Simulation summary

r2SCAN predicts that Th3P4-type U3As4 has a states at the Fermi level of 0.45 per eV per atom.